Calculated properties

neodymium silver oxide (NdAgO2) (R-3m, No. 166) by r2SCAN → shear modulus 25 GPa, Young's modulus 70 GPa
Ba3Pt2Zn3 (Cmcm) by r2SCAN → unscreened plasma energy of free electrons 2.69 eV, least unscreened plasma energy over polarisations 2.41 eV, lowest plasmon 8.62 eV, plasmonic quality −ε1/ε2 at 633 nm 0.52, sunlight absorbed by an opaque piece 44 %, daylight through a 10 nm film 40 %
La-Mg-Ag compound La8MgAg2 (C2/m, No. 12) by r2SCAN → states at the Fermi level per eV per atom of its element (La 5d) 1.08, states at the Fermi level per eV per atom of its element (La 4f) 0.11, states at the Fermi level per eV per atom of its element (Ag 4d) 0.080
Be2Zn3SSe4 (I-4m2, No. 119), neutral beryllium self-interstitial, 50-atom cell, from the pure elements by PBEsol → formation energy 3.17 eV
potassium neodymium titanium oxide (KNdTi2O6) (Fm-3m, No. 225) by r2SCAN+rVV10 → shear modulus 123 GPa, Young's modulus 306 GPa
La-Pd-Au compound La3Pd4Au2 (C2/m, No. 12) by r2SCAN → bulk modulus 85 GPa
KDP-type ammonium dihydrogen arsenate by r2SCAN → hole mass (in the ab plane) 9.0 m_e, hole mass (along c) 29 m_e
LiIn3As2S2 (P-4m2, No. 115), (100) surface plane by r2SCAN+rVV10 (remark: may be polar) → surface energy 0.74 J/m²